* Ta3Ru4Zn (space group P4/mmm): r2SCAN energy above the convex hull 0.0 meV per atom, energy of cohesion 6.78 eV/atom, density of states at the Fermi level 0.46 per eV per atom, bare Sommerfeld coefficient 8.72 mJ/(mol K²), mass per unit volume 13.94 g/cm^3, formation energy per atom including spin-orbit coupling -0.472 eV/atom
* Mg2AgZn2 (space group C2/c): r2SCAN energy above the convex hull 74 meV per atom, energy of cohesion 1.96 eV/atom, density of states at the Fermi level 0.26 per eV per atom, bare Sommerfeld coefficient 3.05 mJ/(mol K²), mass per unit volume 5.46 g/cm^3
* Ce2Os2Si2C (space group C2/m): r2SCAN energy above the convex hull 0.0 meV per atom, energy of cohesion 6.61 eV/atom, density of states at the Fermi level 0.41 per eV per atom, bare Sommerfeld coefficient 6.79 mJ/(mol K²), mass per unit volume 9.57 g/cm^3, formation energy per atom including spin-orbit coupling -0.733 eV/atom
* V6SiAs (space group Pm-3): r2SCAN energy above the convex hull 0.0 meV per atom, energy of cohesion 4.97 eV/atom, density of states at the Fermi level 1.11 per eV per atom, bare Sommerfeld coefficient 21.04 mJ/(mol K²), mass per unit volume 6.56 g/cm^3